First-principles data

| formula | symmetry | theory | result |
|---|---|---|---|
| Ca6PdGe2 | P-62m | r2SCAN | unit cell volume (9 atoms) 249.5 Å³ |
| Ga5(As4O13)(AsO4)3 | P3 | r2SCAN | unit cell volume 485.8 Å³; number of formula units Z 1 |